Computed values

1. LiScRhSb (lithium scandium rhodium antimonide) (F4̄3m): r2SCAN meta-GGA shear modulus 61 GPa, Young's modulus 155 GPa
2. CuGe (copper germanide) (P6₃/mmc): r2SCAN meta-GGA shear modulus 35.6 GPa, Young's modulus 96.1 GPa, Poisson ratio 0.35, density 7.41 g/cm³, hydrostatic bulk modulus 108 GPa, universal anisotropy index 2.5